Crystal, Symmetry, Method, Result
Sr2FeCuO4, C2/m, DFT (PBEsol), total magnetic moment per formula unit 0.00 μB
Mn7MoO12, R3m, r2SCAN meta-GGA, magnetic moment 0.00 μB per formula unit
HfAsTe, Immm, r²SCAN+rVV10, magnetic moment 0.00 μB/formula unit
diphosphorus pentoxide, I-4, r2SCAN meta-GGA, magnetic moment 0.00 μB per formula unit